First-principles data

| Formula | Functional | BTE-calculated κ_latt in the direction of easiest heat flow at room temperature (DFT-HSE06) [W/m·K] |
|---|---|---|
| zinc aluminate spinel | HSE06 | 29.47 |